{"compound": "MnPtS4", "space_group": "C2/m", "method": "rev-vdW-DF2", "enthalpy of formation [eV per atom]": -0.55}
{"compound": "SrIr4Al2Si2", "space_group": "I4/mmm", "method": "r2SCAN", "volumetric mass density [g/cm³]": 11.29, "ΔE vs. competing phases [meV/atom]": 24, "atomisation energy per atom [eV per atom]": 6.17, "DOS at EF [per eV per atom]": 0.19}
{"compound": "Ga2Te3 (gallium sesquitelluride)", "space_group": "I41md", "system": "evaluated at temperature T = 300 K", "expt.": "Ga2Te3 (sphalerite, F-43m): thermal conductivity 1.4 W/(m K) (approximate)", "method": "r²SCAN+rVV10", "phonon thermal conductivity [W m⁻¹ K⁻¹]": 1.3, "κ_lat without phonon-isotope scattering [W m⁻¹ K⁻¹]": 1.3, "lattice thermal conductivity at a grain size of 100 nm [W m⁻¹ K⁻¹]": 0.88, "phonon thermal diffusivity [mm²/s]": 1.2, "isochoric heat capacity Cv [MJ/(m³ K)]": 1.15, "heat-capacity-weighted anharmonic phonon linewidth as a percentage of frequency": 2.2}
{"compound": "Hf4N", "space_group": "Pm-3m", "method": "HSE06", "remark": "without LO-TO splitting", "ω_max(Γ) [cm^-1]": 479}